Within r2SCAN+rVV10, the 2D heterostructure PtTeS/W0.25Mo0.75Se2 is found to have an interlayer binding energy of 16.5 meV Å⁻², an interlayer separation of 3.34 Å and a dipole-induced potential step at the interface of 0.229 eV.